At the DFT-r2SCAN level, CeZrTaN3 (P21/m) shows a N(EF) including spin-orbit coupling of 0.31 per eV per atom. At the DFT-r2SCAN level, ScHfCu10 (Pmmm) shows a N(EF) including spin-orbit coupling of 0.65 per eV per atom and a binding energy per atom relative to free atoms (SOC included) of 4.16 eV atom⁻¹. At the r²SCAN+rVV10 level, InTeSe₃ (P2₁/m) shows a N(EF) including spin-orbit coupling of 0.11 per eV per atom. According to r²SCAN+U, FrNi(CO3)2 (R-3) has a N(EF) including spin-orbit coupling of 0.20 per eV per atom. According to r²SCAN+rVV10, tantalum tungsten selenide (Ta₃WSe₈) (Cm) has a N(EF) including spin-orbit coupling of 0.19 per eV per atom. According to DFT-r2SCAN, intermetallic HfNiIrIn (F-43m) has a N(EF) including spin-orbit coupling of 0.27 per eV per atom. According to DFT-r2SCAN, hafnium tantalum nitride (Hf₃TaN) (Pm-3m) has a N(EF) including spin-orbit coupling of 0.51 per eV per atom and a binding energy per atom relative to free atoms (SOC included) of 6.84 eV atom⁻¹. According to DFT-r2SCAN, MgV4Ir5 (P4/mmm) has a N(EF) including spin-orbit coupling of 0.70 per eV per atom and a binding energy per atom relative to free atoms (SOC included) of 5.76 eV atom⁻¹. At the r²SCAN+rVV10 level, titanium vanadium telluride (Ti₃VTe₈) (R-3m) shows a N(EF) including spin-orbit coupling of 0.53 per eV per atom. At the DFT-r2SCAN level, intermetallic NiAuAl₄ (P4/mmm) shows a N(EF) including spin-orbit coupling of 0.33 per eV per atom. According to DFT-r2SCAN, intermetallic Ti₃RhIr₂Ga₃ (P-62m) has a N(EF) including spin-orbit coupling of 0.15 per eV per atom. At the DFT-r2SCAN level, intermetallic FeRuRhSn (F-43m) shows a N(EF) including spin-orbit coupling of 0.50 per eV per atom.